First-principles data

anosovite-type Ta₃N₅ (110) on top of hexagonal InN (101̄0)
functional: r2SCAN+rVV10 with HSE06 band edges
valence offset (film less substrate): 0.364 eV
conduction offset (film less substrate): 1.91 eV

B3 BeTe (100) on top of tetragonal PtS (101)
functional: r2SCAN+rVV10 with HSE06 band edges
valence offset (film less substrate): 0.419 eV
conduction offset (film less substrate): 1.24 eV